* cotunnite-type tin dichloride (Pnma, no. 62): r2SCANh energy of formation -1.13 eV per atom [measured: formation enthalpy -331 kJ/mol (orthorhombic)]
* CuP3O9 (Cc, no. 9): r2SCAN and HSE06 highest polar longitudinal frequency 1300 cm-1